First-principles data

PET-OMat-S (machine-learned potential) run on MgZnO2 in P-6m2, under uniaxial strain of +2% in the [1-100] direction, other dimensions fixed finished: wavenumber of the lowest-lying optical phonon at the Brillouin zone centre (negative if imaginary) = 191.2 cm⁻¹